First-principles data

[r2SCAN+U] MoScBa2O6 [No. 139]: antiferromagnetic ordering temperature = 38 K, MFA critical temperature Tc = 94 K, Curie–Weiss temperature = -97 K, energy width of the spin-wave spectrum = 49 meV, maximum magnon velocity = 31 km/s
[r²SCAN] Ca2Fe2As2N [C2/m]: antiferromagnetic ordering temperature = 373 K, MFA critical temperature Tc = 1250 K, Curie–Weiss temperature = -1320 K
[r²SCAN] MnK3H5 [No. 140]: antiferromagnetic ordering temperature = 50 K, MFA critical temperature Tc = 86 K, Curie–Weiss temperature = -92 K, energy width of the spin-wave spectrum = 8.9 meV, maximum magnon velocity = 5.0 km/s, minimum spin-wave velocity = 1.4 km/s
[r2SCAN+U] Ni2ZnRb3F9 [No. 164]: antiferromagnetic ordering temperature = 61 K, MFA critical temperature Tc = 121 K, Curie–Weiss temperature = -133 K, energy width of the spin-wave spectrum = 30 meV, maximum magnon velocity = 11 km/s, minimum spin-wave velocity = 6.5 km/s
[r2SCAN+U] Li2MnVP2O8 [No. 11]: antiferromagnetic ordering temperature = 26 K, MFA critical temperature Tc = 46 K, Curie–Weiss temperature = -50 K, energy width of the spin-wave spectrum = 8.1 meV, maximum magnon velocity = 2.1 km/s, minimum spin-wave velocity = 0.41 km/s
[r²SCAN] VTe4O12 [No. 1]: antiferromagnetic ordering temperature = 2.0 K, MFA critical temperature Tc = 4.9 K, Curie–Weiss temperature = -0.86 K, energy width of the spin-wave spectrum = 3.6 meV, maximum magnon velocity = 1.8 km/s
[r²SCAN] Al2CuIr2FeTi2 [No. 115]: antiferromagnetic ordering temperature = 496 K, MFA critical temperature Tc = 640 K, Curie–Weiss temperature = 182 K, energy width of the spin-wave spectrum = 477 meV, maximum magnon velocity = 83 km/s
[r²SCAN] PtCr4W [No. 216] (remark: The state that began with all its spins parallel has lost its moments, and lies 2.4 meV per spin above this order in r2SCAN, which is far less than parallel spins do in the model. So its spins don't follow the model, and none of these values can be relied on): antiferromagnetic ordering temperature = 92 K, Curie–Weiss temperature = -299 K, energy width of the spin-wave spectrum = 263 meV
[r²SCAN] Z phase (NbCrN) (remark: The state that began with all its spins parallel has lost its moments, and lies 50 meV per spin above this order in r2SCAN, which is far less than parallel spins do in the model. So its spins don't follow the model, and none of these values can be relied on): antiferromagnetic ordering temperature = 794 K, MFA critical temperature Tc = 1460 K, Curie–Weiss temperature = -1570 K, energy width of the spin-wave spectrum = 838 meV
[r2SCAN+U] MnH2P2O7 [C2/c]: antiferromagnetic ordering temperature = 3.6 K, MFA critical temperature Tc = 5.2 K, Curie–Weiss temperature = -5.9 K, energy width of the spin-wave spectrum = 0.57 meV, maximum magnon velocity = 0.38 km/s, minimum spin-wave velocity = 0.10 km/s